Computed values

With HSE, we obtain for Cs3PbCe3Te8 in #166 a computed single-spin-channel band gap of 2.44 eV.
With HSE, we obtain for Cs4KHg3F12 in #229 a computed single-spin-channel band gap of 4.30 eV.